{"compound": "CaIrO4", "space_group": "P21", "system": "neutral Ca vacancy, Ca-rich", "method": "r²SCAN", "unrelaxed formation energy [eV]": 9.18, "change of net moment [μB]": 0.1}
{"compound": "tetragonal EuPSn", "space_group": "#129", "system": "neutral phosphorus vacancy (V_{P}), at the P-rich extreme", "method": "r²SCAN+rVV10", "unrelaxed formation energy [eV]": 2.15, "change of net moment [μB]": 0.7}
{"compound": "tetragonal pentatungsten trisilicide", "system": "neutral silicon vacancy (V_{Si}), under Si-rich growth conditions, 4a site at x = 0, y = 0, z = 0.25", "method": "r²SCAN", "unrelaxed formation energy [eV]": 1.96, "change of net moment [μB]": 0.0}
{"compound": "cubic LaO6Y3", "space_group": "#206", "system": "neutral yttrium vacancy (V_{Y}), at the Y-rich extreme", "method": "r²SCAN", "unrelaxed formation energy [eV]": 15.60, "change of net moment [μB]": 1}
{"compound": "Ho2ReC2", "space_group": "Pnma", "system": "neutral C vacancy, site 4c at 0.32 0.25 0.05, C-rich", "method": "r²SCAN", "unrelaxed formation energy [eV]": 1.82, "change of net moment without 4f moments [μB]": 0.0}
{"compound": "tetragonal Hf2N2O", "space_group": "#139", "system": "neutral hafnium vacancy (V_{Hf}), at the Hf-rich extreme", "method": "r²SCAN", "unrelaxed formation energy [eV]": 15.11, "change of net moment [μB]": 2}
{"compound": "TaW3", "space_group": "Immm", "system": "neutral Ta vacancy, Ta-rich", "method": "r²SCAN", "remark": "ends as W on Ta's site beside a vacancy of W", "unrelaxed formation energy [eV]": 5.19, "change of net moment [μB]": 0.0}
{"compound": "cubic Al2NNiTi3", "space_group": "#227", "system": "neutral titanium vacancy (V_{Ti}), at the Ti-rich extreme", "method": "r²SCAN", "unrelaxed formation energy [eV]": 4.33, "change of net moment [μB]": 0.0}
{"compound": "6H-Ba3InO9Ru2", "system": "neutral barium vacancy (V_{Ba}), 4f (1/3, 2/3, z) with z = 0.09, Ba-rich chemical potentials", "method": "r²SCAN", "unrelaxed formation energy [eV]": 8.04, "change of net moment [μB]": 2}
{"compound": "tetragonal AlPdRhZn", "space_group": "#99", "system": "neutral aluminum vacancy (V_{Al}), at the Al-rich extreme", "method": "r²SCAN", "unrelaxed formation energy [eV]": 2.58, "change of net moment [μB]": 0.0}
{"compound": "orthorhombic Ag2BiNa4P", "space_group": "#38", "system": "neutral silver vacancy (V_{Ag}), at the Ag-rich extreme", "method": "r²SCAN", "unrelaxed formation energy [eV]": 1.21, "change of net moment [μB]": 1}
{"compound": "monoclinic Al2Ge4Sr3", "space_group": "#12", "system": "neutral aluminum vacancy (V_{Al}), at the Al-rich extreme", "method": "r²SCAN", "unrelaxed formation energy [eV]": 2.10, "change of net moment [μB]": 0.0}